Computed values

With r2SCAN with HSE06 band edges, we obtain for the point defect Vac_O in Sn3O4 (space group P4_2/mbc) (site 8g at 0.33 0.83 0.25) (remark: further charges may be stable) a (2+/1+) level relative to the valence band maximum of 0.54 eV, a (2+/1+) level's depth below the conduction band minimum of 1.81 eV, a (1+/0) level relative to the valence band maximum of 0.66 eV, a (1+/0) level's depth below the conduction band minimum of 1.69 eV, a (0/1-) level relative to the valence band maximum of 1.99 eV and a (0/1-) level's depth below the conduction band minimum of 0.36 eV. Calculations on the point defect Co_Y in CsYCdSe3 (space group Cmcm) with r2SCAN+rVV10 with HSE06 band edges yield a (2+/0) level relative to the valence band maximum of 0.16 eV, a (2+/0) level's depth below the conduction band minimum of 2.98 eV, a (0/1-) level relative to the valence band maximum of 1.01 eV, a (0/1-) level's depth below the conduction band minimum of 2.13 eV, a (1-/2-) level relative to the valence band maximum of 2.50 eV and a (1-/2-) level's depth below the conduction band minimum of 0.63 eV. Calculations on the point defect O_i in CsTaB2O6 (space group Pmn2_1) with r2SCAN with HSE06 band edges yield a (2+/1+) level relative to the valence band maximum of 0.63 eV, a (2+/1+) level's depth below the conduction band minimum of 4.31 eV, a (1+/0) level relative to the valence band maximum of 1.51 eV, a (1+/0) level's depth below the conduction band minimum of 3.42 eV, a (0/2-) level relative to the valence band maximum of 2.10 eV and a (0/2-) level's depth below the conduction band minimum of 2.83 eV. Calculations on O on Te's site in Pr2O2Te (space group I4/mmm) with hybrid DFT (HSE06) (remark: 4f levels left out) yield a (2+/0) level relative to the valence band maximum of 0.62 eV and a (2+/0) level's depth below the conduction band minimum of 1.74 eV. Calculations on Mn on Ta's site in LaTa3O9 (space group Pnma) (site 4a at 0 0 0) with hybrid DFT (HSE06) (remark: further charges may be stable) yield a (0/1-) level relative to the valence band maximum of 0.19 eV, a (0/1-) level's depth below the conduction band minimum of 4.10 eV, a (1-/2-) level relative to the valence band maximum of 2.18 eV, a (1-/2-) level's depth below the conduction band minimum of 2.11 eV, a (2-/3-) level relative to the valence band maximum of 3.33 eV and a (2-/3-) level's depth below the conduction band minimum of 0.96 eV. Calculations on the point defect Vac_O in CaY2ZrO6 (space group R3) (site 9b at 0.06 0.67 0.27) with DD-RSH-CAM (remark: further charges may be stable) yield a (2+/1+) level relative to the valence band maximum of 4.24 eV, a (2+/1+) level's depth below the conduction band minimum of 3.34 eV, a (1+/0) level relative to the valence band maximum of 5.37 eV, a (1+/0) level's depth below the conduction band minimum of 2.22 eV, a (0/1-) level relative to the valence band maximum of 6.78 eV and a (0/1-) level's depth below the conduction band minimum of 0.80 eV. Calculations on the (Hf_Si–Cu_i) defect complex in quartz (SiO2) (space group P3_221) with PBE0 yield a (2+/1+) level relative to the valence band maximum of 1.81 eV. With DD-RSH-CAM, we obtain for the point defect N_S in BaAu2SnS4 (space group C222_1) (site 8c at 0.22 0.32 0.01) (remark: further charges may be stable) a (0/1-) level relative to the valence band maximum of 0.58 eV and a (0/1-) level's depth below the conduction band minimum of 1.24 eV. Calculations on the (Ti_In–Zn_In) defect complex in c-In2O3 with PBE0 yield a (1+/0) level relative to the valence band maximum of 0.97 eV. With r2SCAN with HSE06 band edges, we obtain for the point defect N_S in Ag2Ga2Se3S (space group C2) a (0/1-) level relative to the valence band maximum of 0.53 eV and a (0/1-) level's depth below the conduction band minimum of 1.11 eV. Calculations on the point defect H_i in BaCu2O2 (space group I4_1/amd) with r2SCAN with HSE06 band edges yield a (1+/0) level relative to the valence band maximum of 1.72 eV, a (1+/0) level's depth below the conduction band minimum of 0.86 eV, a (0/1-) level relative to the valence band maximum of 1.94 eV and a (0/1-) level's depth below the conduction band minimum of 0.65 eV. Calculations on O vacancy in K2SrP4O12 (space group I-4) (site 8g at 0.19 0.75 0.34) with DD-RSH-CAM (remark: further charges may be stable) yield a (2+/0) level relative to the valence band maximum of 4.76 eV and a (2+/0) level's depth below the conduction band minimum of 5.95 eV. Calculations on the point defect Vac_La in BaLa2ZnS5 (space group I4/mcm) with r2SCAN with HSE06 band edges (remark: further charges may be stable) yield a (1+/3-) level relative to the valence band maximum of 0.82 eV and a (1+/3-) level's depth below the conduction band minimum of 1.52 eV. Calculations on the point defect As_S in Mg4P6N12S (space group I-43m) with r2SCAN with HSE06 band edges yield a (3+/1+) level relative to the valence band maximum of 0.26 eV, a (3+/1+) level's depth below the conduction band minimum of 6.10 eV, a (1+/0) level relative to the valence band maximum of 1.14 eV, a (1+/0) level's depth below the conduction band minimum of 5.22 eV, a (0/1-) level relative to the valence band maximum of 2.41 eV and a (0/1-) level's depth below the conduction band minimum of 3.94 eV. Calculations on the point defect Vac_O in Ba2Mg(BO3)2 (space group R-3m) with DD-RSH-CAM yield a (2+/1+) level relative to the valence band maximum of 4.03 eV, a (2+/1+) level's depth below the conduction band minimum of 4.44 eV, a (1+/0) level relative to the valence band maximum of 4.64 eV, a (1+/0) level's depth below the conduction band minimum of 3.82 eV, a (0/1-) level relative to the valence band maximum of 6.55 eV and a (0/1-) level's depth below the conduction band minimum of 1.92 eV. With r2SCAN+rVV10 with HSE06 band edges, we obtain for interstitial Mo in HfMo2O8 (space group P-31c) a (6+/5+) level relative to the valence band maximum of 0.92 eV, a (6+/5+) level's depth below the conduction band minimum of 3.75 eV, a (5+/4+) level relative to the valence band maximum of 1.48 eV, a (5+/4+) level's depth below the conduction band minimum of 3.19 eV, a (4+/3+) level relative to the valence band maximum of 1.99 eV and a (4+/3+) level's depth below the conduction band minimum of 2.67 eV.